crystal & symmetry & case & theory & result \\
\hline
monoclinic WHgO$_4$ & C2/c, #15 & - & the Bethe-Salpeter equation (on r2SCAN's bands) & lowest singlet exciton binding energy from the Bethe–Salpeter equation 0.511 eV; energy offset ΔE of the lowest optically bright exciton from the lowest singlet state 156 meV; total oscillator strength density of the lowest-lying bright exciton 0.30 per nm³; oscillator strength f of the lowest-energy bright exciton, maximized over light polarization 0.9 per nm³; ΔE$_{ST}$ 176.9 meV \\
GaAlCl4 & Pnna & - & the Bethe-Salpeter equation (on r2SCAN's bands) & lowest singlet exciton binding energy from the Bethe–Salpeter equation 1.221 eV; energy offset ΔE of the lowest optically bright exciton from the lowest singlet state 19 meV; splitting between the lowest singlet and the first non-dark singlet 19 meV; total oscillator strength density of the lowest-lying bright exciton 3.87 per nm³; oscillator strength f of the lowest-energy bright exciton, maximized over light polarization 11.6 per nm³; ΔE$_{ST}$ 1309.4 meV \\
cubic TiCs$_2$I$_6$ & - & gap: HSE06 & the Bethe-Salpeter equation (on r2SCAN's bands) & lowest singlet exciton binding energy from the Bethe–Salpeter equation 0.726 eV; energy offset ΔE of the lowest optically bright exciton from the lowest singlet state 345 meV; total oscillator strength density of the lowest-lying bright exciton 1.00 per nm³; oscillator strength f of the lowest-energy bright exciton, maximized over light polarization 1.0 per nm³; ΔE$_{ST}$ 104.6 meV \\
InVO4 & Cmcm & - & the Bethe-Salpeter equation (on r2SCAN's bands) & lowest singlet exciton binding energy from the Bethe–Salpeter equation 1.336 eV; energy offset ΔE of the lowest optically bright exciton from the lowest singlet state 162 meV; total oscillator strength density of the lowest-lying bright exciton 0.70 per nm³; oscillator strength f of the lowest-energy bright exciton, maximized over light polarization 2.1 per nm³; ΔE$_{ST}$ 415.3 meV \\
orthorhombic CrAgNaO$_4$ & Pnma, #62 & - & the Bethe-Salpeter equation (on r2SCAN's bands) & lowest singlet exciton binding energy from the Bethe–Salpeter equation 1.096 eV; energy offset ΔE of the lowest optically bright exciton from the lowest singlet state 7 meV; splitting between the lowest singlet and the first non-dark singlet 7 meV; total oscillator strength density of the lowest-lying bright exciton 0.11 per nm³; oscillator strength f of the lowest-energy bright exciton, maximized over light polarization 0.3 per nm³; ΔE$_{ST}$ 233.3 meV \\
rhombohedral CaNH & R3m, #160 & - & the Bethe-Salpeter equation (on r2SCAN's bands) & lowest singlet exciton binding energy from the Bethe–Salpeter equation 0.341 eV; energy offset ΔE of the lowest optically bright exciton from the lowest singlet state 1 meV; splitting between the lowest singlet and the first non-dark singlet 1 meV; total oscillator strength density of the lowest-lying bright exciton 2.45 per nm³; oscillator strength f of the lowest-energy bright exciton, maximized over light polarization 3.7 per nm³; ΔE$_{ST}$ 56.4 meV \\
anticotunnite Cs$_2$S & - & - & the Bethe-Salpeter equation (on r2SCAN's bands) & lowest singlet exciton binding energy from the Bethe–Salpeter equation 0.372 eV \\
trigonal PbCs$_2$F$_6$ & P-3m1, #164 & - & the Bethe-Salpeter equation (on r2SCAN's bands) & lowest singlet exciton binding energy from the Bethe–Salpeter equation 2.702 eV; energy offset ΔE of the lowest optically bright exciton from the lowest singlet state 439 meV; total oscillator strength density of the lowest-lying bright exciton 0.60 per nm³; oscillator strength f of the lowest-energy bright exciton, maximized over light polarization 1.8 per nm³; ΔE$_{ST}$ 719.0 meV \\